- Rb2KAlF6 [Fm-3m]: TASK calculated E_g,dir^TASK − E_g,fund^TASK 0.00 eV
- Ti2Fe3OsSi2 [R3m]: TASK calculated E_g,dir^TASK − E_g,fund^TASK 0.02 eV
- vacancy-ordered double perovskite Cs2SnCl6 [Fm-3m]: TASK calculated E_g,dir^TASK − E_g,fund^TASK 0.00 eV
- 2H delafossite AgAlO2: TASK calculated E_g,dir^TASK − E_g,fund^TASK 1.09 eV